Calculated properties

Crystal; Symmetry; Functional; Result
Sc2MnIr2Sn; No. 164; PBEsol; "elastic stiffness c13 82.95 GPa; elastic stiffness c33 242.8 GPa; elastic stiffness c44 36.80 GPa; largest atomic spin magnetic moment 3.590 Bohr magnetons; Poisson's ratio (Voigt–Reuss–Hill average) 0.356; polycrystalline P-wave velocity 4.274 km s⁻¹"
SrAu2; No. 191; vdW-DF; "elastic stiffness c13 32.61 GPa; elastic stiffness c33 51.16 GPa; elastic stiffness c44 18.98 GPa; Poisson's ratio (Voigt–Reuss–Hill average) 0.365; polycrystalline P-wave velocity 2.706 km s⁻¹; aggregate shear-wave velocity V_S 1.248 km s⁻¹"